Simulation summary

Formula	Symmetry	Functional	Result
HfNaF₅	#148	DFT (r2SCAN)	unit cell volume (hexagonal axes) 1569 Å³; number of atoms in the cell 126; volume per atom 12.45 Å³
NiTa₇	#200	DFT (PBEsol)	unit cell volume (8 atoms) 136.5 Å³
CuNiBa₆	#163	DFT (r2SCAN)	unit cell volume 806.6 Å³; number of formula units Z 2
HfAgLiTe₃	#11	r2SCAN+rVV10	unit cell volume (12 atoms) 320.6 Å³